DFT results

CeScSi [I4/mmm] was studied in r2SCAN, where its theoretical energy gap equals 0.00 eV. Within r²SCAN+D3(BJ), V3Se2 [I4/mmm] is found to have a theoretical energy gap of 0.00 eV. Within vdW-DF3-opt2, Sr2B2SiO7 [P-421m] is found to have a theoretical energy gap of 5.10 eV. Within r2SCAN, ScLu2LaTe6 [Cmc21] is found to have a theoretical energy gap of 0.76 eV.